Q: What does r2SCAN+rVV10 give for Pd₅AlI₂ (I4/mmm, No. 139)?
A: The Pd 4d partial density of states at the Fermi level per eV per Pd atom is 0.34, the Al 3p partial density of states at the Fermi level per eV per Al atom is 0.084 and the I 5p partial density of states at the Fermi level per eV per I atom is 0.38.

Task: estimate the r2SCAN result for Ag₃Au₁₂Sn (P4/mmm, No. 123).
Answer: Ag 4d partial density of states at the Fermi level per eV per Ag atom 0.039, Au 5d partial density of states at the Fermi level per eV per Au atom 0.096, Sn 5s partial density of states at the Fermi level per eV per Sn atom 0.13 and Sn 5p partial density of states at the Fermi level per eV per Sn atom 0.51

Task: estimate the r2SCAN result for RuIrGa₂ (P4/mmm, No. 123).
Answer: Ru 4d partial density of states at the Fermi level per eV per Ru atom 0.72, Ir 5d partial density of states at the Fermi level per eV per Ir atom 0.25, Ga 4s partial density of states at the Fermi level per eV per Ga atom 0.035 and Ga 4p partial density of states at the Fermi level per eV per Ga atom 0.095

Q: What does r2SCAN give for Y₂MgRh₂ (Immm, No. 71)?
A: The Y 4d partial density of states at the Fermi level per eV per Y atom is 0.59 and the Rh 4d partial density of states at the Fermi level per eV per Rh atom is 0.30.